{"formula": "melt-quenched amorphous Al50N50", "case": "Sc substitutional on Al", "xc": "DFT-HSE06", "remark": "this method failed its lab check in oxides; a learned potential made the glass; the carrier often lies away from the defect", "std. dev. of the +1/0 charge transition level (above VBM, over sites) [eV]": 0.20, "std. dev. of the 0/-1 charge transition level (above VBM, over sites) [eV]": 0.27}
{"formula": "melt-quenched amorphous O66.67Zr33.33", "case": "N substitutional on O", "xc": "DFT-HSE06", "remark": "this method failed its lab check; a learned potential made the glass", "std. dev. of the +1/0 charge transition level (above VBM, over sites) [eV]": 0.35, "std. dev. of the 0/-1 charge transition level (above VBM, over sites) [eV]": 0.45, "std. dev. of the +1/-1 charge transition level (above VBM, over sites) [eV]": 0.37}